EuRu2As2, (101) film, about 8 Å thick, with P for the outermost As by r2SCAN meta-GGA -> work function φ 4.55 eV
Mn<sub>3</sub>Co<sub>4</sub>Ge in I4/mmm, (101) surface plane, terminated by Ge over Co by r2SCAN meta-GGA -> work function φ 4.82 eV